Calculations on RuHfSr3O7 (#107) with r²SCAN yield a pressure coefficient of the highest-frequency mode of 7.0 cm-1/GPa, a γ_i of the highest-frequency mode of 1.46, a lowest mode Grüneisen parameter γ_i, excluding modes below 50 cm-1 of -1.8 and a K of 150 GPa.